Computed values

monoclinic Na2ZnHf2Se6 [C2/m, no. 12] was studied in r2SCAN with spin–orbit coupling, where its valence-band spin-splitting energy equals 0.00 meV, its k-linear spin-splitting coefficient of the valence band equals 0.00 eV Å, its SOC-induced conduction-band spin splitting equals 0.00 meV and its conduction-band spin-splitting coefficient α equals 0.00 eV Å.

monoclinic ZrNi4Al2 [P2_1/m, no. 11] was studied in r2SCAN, where its calculated band gap equals 0.0 eV.